Computed values

Compound & Space group & Functional & Result \\
\hline
InGaMgO4 & R3m & SevenNet-0 (machine-learned potential) & volume of the unit cell (hexagonal axes, 21 atoms) 253.0 Å³ \\
YAu2Al & Fm-3m & DFT-LDA & volume of the unit cell (16 atoms) 297.2 Å³ \\
Ti4Mo2Al3 & P-31m & GGA-PBE & volume of the unit cell 287.5 Å³; number of formula units Z 2 \\
C4H6S & C2/c & SCAN+rVV10 & volume of the unit cell 1320 Å³; number of formula units Z 12 \\
Y3IrGe3 & C2/m & r2SCAN meta-GGA & volume of the unit cell 595.0 Å³; number of formula units Z 4; volume per atom 21.25 Å³ \\
LiScZrCoCu2Al3 & Pm & PET-OMat-S (machine-learned potential) & volume of the unit cell (9 atoms) 143.4 Å³ \\
KCuO & Cmcm & r2SCAN meta-GGA & volume of the unit cell (Z = 4) 255.0 Å³ \\
Cs2HgSn & Cmcm & r2SCAN meta-GGA & volume of the unit cell (16 atoms) 762.1 Å³ \\
PbCd2S3 & Imm2 & SevenNet-l3i5 (machine-learned potential) & volume of the unit cell (Z = 2) 350.3 Å³ \\
calcium magnesium nitride & P-3m1 & CHGNet 0.3.0+D3(BJ) (machine-learned potential) & volume of the unit cell (Z = 1) 64.42 Å³ \\
ZrNbRe2 & P4/mmm & HSEsol & volume of the unit cell 66.06 Å³; number of formula units Z 1; volume per atom 16.51 Å³ \\
Ti4InSiC2 & P-6m2 & GGA-PBEsol & volume of the unit cell 109.0 Å³; number of formula units Z 1 \\
MnFe3 & P4/mmm & PET-OMat-S (machine-learned potential) & volume of the unit cell (4 atoms) 44.93 Å³ \\
CoCuAl2 & P4/mmm & WC & volume of the unit cell (Z = 1) 48.79 Å³; volume per atom 12.20 Å³ \\
GaLu3O6 & Cm & GGA-PBEsol & volume of the unit cell (Z = 2) 263.5 Å³ \\
fcc elemental tin & - & DFT-LDA & volume of the unit cell 103.2 Å³; number of atoms in the cell 4 \\
dilithium cyanamide & I4/mmm & GGA-PBEsol & volume of the unit cell (10 atoms) 116.3 Å³; volume per atom 11.63 Å³ \\
InGa2P2As & Imm2 & GGA-PBEsol & volume of the unit cell 275.0 Å³; number of atoms in the cell 12 \\
HfV4S8 & P63/mmc & r2SCAN meta-GGA & volume of the unit cell 458.4 Å³; number of formula units Z 2; volume per atom 17.63 Å³ \\
MnFe2Pt2Ni7 & Pmmm & GGA-PBE & volume of the unit cell (Z = 1) 145.5 Å³; volume per atom 12.13 Å³ \\
Al2In2P3As & P3m1 & r2SCAN meta-GGA & volume of the unit cell 189.4 Å³; number of formula units Z 1; volume per atom 23.67 Å³ \\
Na4Hg4TeSe3 & Cm & r2SCAN meta-GGA & volume of the unit cell 716.9 Å³; number of atoms in the cell 24 \\
NaAg3TiS4 & P-43m & PET-OMat-S (machine-learned potential) & volume of the unit cell (Z = 1) 221.9 Å³ \\
NaCl-type cerium(III) nitride & - & r2SCAN meta-GGA & volume of the unit cell (8 atoms) 127.7 Å³ \\
TaTi2W3C3 & P3m1 & GGA-PBEsol & volume of the unit cell (Z = 1) 112.9 Å³ \\
Ti4NbB6 & Cmmm & r2SCAN meta-GGA & volume of the unit cell (22 atoms) 223.7 Å³ \\
Al2AsSb & Pmm2 & GGA-PBEsol & volume of the unit cell (12 atoms) 310.5 Å³ \\
LuCu2GeP & I4mm & r2SCAN meta-GGA & volume of the unit cell 154.8 Å³; number of atoms in the cell 10 \\
Pd5In & C2/m & HSE06 hybrid DFT & volume of the unit cell 187.4 Å³; number of formula units Z 2; volume per atom 15.61 Å³ \\
Sc3MgO & Pm & r2SCAN meta-GGA & volume of the unit cell (10 atoms) 199.3 Å³ \\
erbium trialuminide & R-3m & r2SCAN meta-GGA & volume of the unit cell (hexagonal axes, Z = 15) 1122 Å³ \\
Mg4Ti2O3N3 & P-3m1 & GGA-PBEsol & volume of the unit cell (Z = 1) 113.3 Å³ \\